At the r2SCAN level, Ta2Ir2In intermetallic (#127) shows a total DOS at the Fermi energy calculated with SOC of 0.51 per eV per atom. According to r2SCAN, Ba4SrBi3O12 (barium strontium bismuth oxide) (#12) has a 5p orbital population per Ba atom (occupied states) of 5.9, a mean energy of the filled barium 5p states measured from the Fermi level of -11.75 eV, a 6s orbital population per Bi atom (occupied states) of 1.1, a mean energy of the filled bismuth 6s states measured from the Fermi level of -9.41 eV, a 6p orbital population per Bi atom (occupied states) of 1.2 and a mean energy of the filled bismuth 6p states measured from the Fermi level of -4.66 eV. At the HSE06 + SOC level, a CdMgS (Cd fraction 0.6875)/Zn0.375Cd0.125Mg0.5S heterostructure grown on GaAs(001) shows a conduction band offset (Zn0.375Cd0.125Mg0.5S relative to Cd0.6875Mg0.3125S) of 0.673 eV, a valence band offset (Cd0.6875Mg0.3125S relative to Zn0.375Cd0.125Mg0.5S) of 0.200 eV, a calculated E_g(Cd0.6875Mg0.3125S) of 2.682 eV and a calculated E_g(Zn0.375Cd0.125Mg0.5S) of 3.556 eV. At the PET-OMat-S+D3(BJ) (machine-learned potential) level, ordered AlP0.25As0.25Sb0.5 (#160) shows a lowest optical phonon frequency at Γ (imaginary shown as negative) of 40.31 cm^-1, an orientation-averaged phonon thermal conductivity at room temperature of 17.94 W m⁻¹ K⁻¹, an in-plane (⊥ c) lattice thermal conductivity at room temperature of 21.13 W m⁻¹ K⁻¹ and a mean κ_lat of the monoisotopic crystal at room temperature of 18.09 W m⁻¹ K⁻¹. At the HSE06 level, the (001) surface of Na4Fe2O5 (P21/c) (ending in 2 Na over 2 O, from the bulk band edges) shows a surface IP of 4.63 eV. According to HSE06, a missing Si atom in Al2BeSiN4 (#121) has an E(+4/+3) - E_VBM of 0.88 eV, an E_CBM - E(+4/+3) of 3.80 eV, an E(+3/+2) - E_VBM of 1.17 eV, an E_CBM - E(+3/+2) of 3.52 eV, an E(+2/+1) - E_VBM of 2.07 eV and an E_CBM - E(+2/+1) of 2.62 eV. At the r2SCAN+rVV10 with HSE06 band edges level, the MgS (100)/Pb2ZrTiO6 (110) [perovskite (100)] heterointerface shows a valence band offset (MgS relative to Pb2ZrTiO6) of 0.506 eV. According to r2SCAN, HfZr4C4 (hafnium zirconium carbide) (#12) has a K_0 of 187 GPa. According to r2SCAN + SOC, TaCo4Al3 intermetallic (#139) has a Co orbital magnetic moment (spin quantization axis along a) of 0.020 μ_B. At the HSE06+D3 level, Ca2Ga2Se2S3 (P-3m1) shows a mean atomic volume of 23.2 Å^3/atom. According to r2SCAN, ordered Hf0.25Zr0.25Ti0.5N (#10) has a CIELAB lightness of 90, a CIELAB a* of -3, a CIELAB b* (+ yellow, − blue) of 29 and a C* value in CIELAB color space of 29. At the r2SCAN+U level, MgMn4O4F6 (P1) shows a spontaneous polarisation of 23.1 μC/cm2. At the rev-vdW-DF2 level, a sheet of BaPbI (barium lead iodide) (#166) (2 layers) shows a cleaving energy of 0.16 J m-2. According to r2SCAN, Ca2Co5C4 (Fmmm) has a slope of ln(magnetic moment) vs. ln(volume) of 3.98 and a bulk modulus under hydrostatic loading of 179 GPa. At the r2SCAN level, the (110) surface of η-Mn3N2 (I4/mmm) (ending in Mn3N2 over Mn3N2) shows an E_surf of 1.01 J m-2. At the r2SCAN+rVV10 level, TiAl3 (001) on a ThRh3 (100) substrate shows a work per unit area to separate the interface into two free surfaces of 5.52 J m-2, a minimum interfacial distance of 2.41 angstrom and a contact potential across the interface of -0.60 eV. At the HSE06 level, a Co interstitial defect in ZrO2 (zirconium oxide) (#137) (remark: further charges may be stable) shows an E_CBM - E(+1/0) of 0.42 eV, an E(0/-1) - E_VBM of 5.66 eV and an E_CBM - E(0/-1) of 0.07 eV. According to r2SCAN, the (110) surface of MgNi3C (Pm-3m) (ending in half a plane of Ni over MgNiC) has an outward relaxation of surface Ni atoms relative to the slab center of -0.22 angstrom. According to HSE06 + SOC, holes in BaCaSi (barium calcium silicide) (#129) has a S at carrier concentration 1e+18 cm⁻³ and T = 600 K of -10 μV/K, a S at carrier concentration 1e+19 cm⁻³ and T = 600 K of 457 μV/K, a S at carrier concentration 1e+20 cm⁻³ and T = 600 K of 290 μV/K and a S at carrier concentration 1e+21 cm⁻³ and T = 600 K of 127 μV/K. According to r2SCAN+rVV10, NpBr6Cl (#12) has a magnitude of the spin contribution to the neptunium magnetic moment in the presence of SOC of 2.14 μ_B. At the PET-OMAD-S (machine-learned potential) level, ScZr2Co intermetallic (#62) shows a mean atomic volume of 19.3 Å^3/atom. According to r2SCAN, BaCa4Ag2 intermetallic (#11) has a saturation magnetic polarisation J_s of 0.012 T and a spin polarization ratio at the Fermi level of 7 %. At the r2SCAN+SOC level, a neutral C interstitial defect in TiTaPt2Al4 intermetallic (#25) (32-atom cell, from the pure elements) (remark: doubtful: it includes the strain energy of another functional's geometry) shows an E_form of 0.41 eV. According to r2SCAN+U, HfVO4 (hafnium vanadium oxide) (#13) has a total magnetic moment per atom of 0.00 μB/atom. At the r2SCAN level, Ni9GaAl2 intermetallic (#123) shows a spectral width of the hyperbolic regime of 0.00 eV and a ⟨ε_2^inter⟩ (800–2500 nm) of 49. At the HSE06 level, substitutional Nb on the Hf site in CaBi2HfO6 (calcium bismuth hafnium oxide) (#146) shows an E(+1/-1) - E_VBM of 3.27 eV, an E_CBM - E(+1/-1) of 1.01 eV, an E(-1/-3) - E_VBM of 3.54 eV and an E_CBM - E(-1/-3) of 0.75 eV. At the r2SCAN level, orthorhombic Cr7C3 shows an unscreened plasma frequency of 1.24 eV, an RMS Fermi velocity of 0.92 ×10⁵ m/s, a ρ·λ of 31.3 ×10⁻¹⁶ Ω m², a min. plasma freq. of 0.99 eV, an ω_p,max of 1.62 eV and a product of bulk resistivity and mean free path (ρ_0λ) along the optimal axis of 19.2 ×10⁻¹⁶ Ω m². At the r2SCAN level, B2 CuY shows a 4d orbital population per Y atom (occupied states) of 2.3, a mean energy of the filled yttrium 4d states measured from the Fermi level of -1.98 eV, a 3d orbital population per Cu atom (occupied states) of 9.7 and a mean energy of the filled copper 3d states measured from the Fermi level of -3.14 eV. According to HSE06, AlAgGeS4 (#82) (+2% uniaxial strain along [001], other dimensions held) has a threshold energy for strong absorption (10 per micrometer) of 3.570 eV, a reflectance at 589 nm of 18.83 %, a n(589 nm) of 2.533, an optical constant k at λ = 589 nm of 0.000, a n(193 nm) of 2.718 and an optical constant k at λ = 193 nm of 1.870. At the r2SCAN+rVV10 level, SrPuCl6 (strontium plutonium chloride) (#148) shows an effective mass of electrons of 38.00 m_0. According to r2SCAN+rVV10, ZnBa2AsN (#11) has a maximum phonon frequency of 604 cm^-1, a maximum ω_LO(Γ) of 604 cm^-1, an arithmetic mean of the phonon frequencies of 162 cm^-1, a Debye temperature from the mean phonon frequency of 311 K, a widest gap in the phonon density of states of 199 cm^-1 and a zero-point vibrational energy of 30.1 meV per atom. According to r2SCAN, Ca4Po3S (Pm-3m) has a hole effective mass m_h* harmonically averaged over directions of 0.297 m_0.